First-principles data

Calculations on InAl$_3$ (space group Cmmm, no. 65) with hybrid DFT (HSE06) yield a cell volume of 151.9 Å³ and a number of formula units Z of 2.